BaPrCuFeO5 in P4mm, #99 by r2SCAN+U => crystallographic density D_x 6.55 g cm⁻³, formation energy with respect to competing phases -7 meV per atom